Simulation summary

Within DFT-PBE, rhombohedral TlBiS2 [R-3m] is found to have a volume of the unit cell (hexagonal axes, Z = 3) of 337.5 Å³ and a volume per atom of 28.12 Å³. Within DFT-r2SCAN, tetragonal ordered In0.6Ga0.4Sb [I-4m2] is found to have a volume of the unit cell (20 atoms) of 652.9 Å³. Within DFT-PBEsol, monoclinic ordered TiSi0.625Ge0.375 [Pm] is found to have a volume of the unit cell of 245.0 Å³ and a number of atoms in the cell of 16. Within DFT-PBE, hexagonal ZrBeC [P63/mmc] is found to have a volume of the unit cell (Z = 2) of 62.28 Å³. triclinic LiMnVO5 [P-1] was studied in DFT-PBEsol, where its volume of the unit cell equals 191.5 Å³ and its number of atoms in the cell equals 16. trigonal Rb3AcSb2O6 [P-3m1] was studied in DFT-r2SCAN, where its volume of the unit cell (12 atoms) equals 266.8 Å³ and its volume per atom equals 22.23 Å³. tetragonal Al5Sb3As2 [I-4m2] was studied in DFT-PBEsol, where its volume of the unit cell equals 533.2 Å³ and its number of formula units Z equals 2. CsCl-type LuAu was studied in DFT-r2SCAN, where its volume of the unit cell equals 43.18 Å³ and its number of atoms in the cell equals 2.